Computed values

| formula | space group | functional | remark | result |
|---|---|---|---|---|
| CuAlCl4 | C2 | DFT (r2SCAN) | - | unit cell volume 298.5 Å³; number of formula units Z 2 |
| CaNi₂SiAs | I4mm, #107 | hybrid DFT (HSE06) | - | unit cell volume (Z = 2) 155.6 Å³ |
| Mg₅InGa | C2/c, #15 | DFT (r2SCAN) | - | unit cell volume 614.9 Å³; number of atoms in the cell 28; volume per atom 21.96 Å³ |
| CrRh₅ | P6̄2m, #189 | MACE-MPA-0 (machine-learned potential) | - | unit cell volume (Z = 1) 82.45 Å³ |
| rutile-type CaBr₂ | - | DFT (PBEsol) | - | unit cell volume 196.7 Å³; number of atoms in the cell 6 |
| Ce2ScLuO6 | P3m1 | DFT (PBE) | - | unit cell volume (Z = 1) 140.5 Å³ |
| SrAgPdSi₂ | I4̄m2, #119 | DFT (LDA) | - | unit cell volume 182.9 Å³; number of formula units Z 2; volume per atom 18.29 Å³ |
| Nb5Mn | Cmmm | optB88-vdW | - | unit cell volume (Z = 2) 202.3 Å³; volume per atom 16.86 Å³ |
| ScMn6Sn6 | P6/mmm | DFT (r2SCAN) | - | unit cell volume 244.1 Å³; number of atoms in the cell 13 |
| TlIn₃Te₃ | Pnnm, #58 | r2SCAN+rVV10 | - | unit cell volume (28 atoms) 913.1 Å³; volume per atom 32.61 Å³ |
| Mn₃Sn₂Ge | P6/mmm, #191 | DFT (r2SCAN) | - | unit cell volume 108.1 Å³; number of formula units Z 1; volume per atom 18.02 Å³ |
| ScZr2 | I4/mmm | DFT (r2SCAN) | - | unit cell volume (6 atoms) 141.9 Å³ |
| Zr₂N₂Te | P3̄m1, #164 | r2SCAN+rVV10 | - | unit cell volume 83.20 Å³; number of formula units Z 1 |
| V₂GeSi₃ | Amm2, #38 | DFT (r2SCAN) | - | unit cell volume 156.3 Å³; number of formula units Z 2; volume per atom 13.03 Å³ |
| ordered Sn₀.₂₅Ge₀.₇₅O₂ | C2/m, #12 | DFT (PBEsol) | - | unit cell volume (24 atoms) 242.0 Å³ |
| ScCrTa₂O₈ | Imm2, #44 | hybrid DFT (HSE06) | - | unit cell volume 271.9 Å³; number of formula units Z 2 |
| LiGaSi₂O₆ clinopyroxene | C2/c, #15 | DFT (PBE) | - | unit cell volume 423.6 Å³; number of formula units Z 4; volume per atom 10.59 Å³ |
| AlB₂N₂P | P3m1, #156 | HSE06+D3(BJ) | - | unit cell volume (Z = 2) 121.0 Å³ |
| CoGa₂ | P4/mmm, #123 | DFT (PBE) | - | unit cell volume 43.95 Å³; number of atoms in the cell 3 |
| MnHg2Pb2 | Fmmm | MACE-MPA-0 (machine-learned potential) | - | unit cell volume 555.1 Å³; number of formula units Z 4 |
| Mg2La | Cmcm | PET-MAD-S 1.6 (machine-learned potential) | - | unit cell volume 337.7 Å³; number of formula units Z 4 |
| Mn₃Pd₄In | I4/mmm, #139 | DFT (LDA) | not the ground state | unit cell volume 230.2 Å³; number of atoms in the cell 16 |
| La₃NiPt₂Sn₃ | P6̄2m, #189 | DFT (r2SCAN) | - | unit cell volume 210.5 Å³; number of atoms in the cell 9 |
| Pb₈Ti₁₅GeO₄₈ | Cm, #8 | B3LYP | - | unit cell volume 1761 Å³; number of atoms in the cell 144 |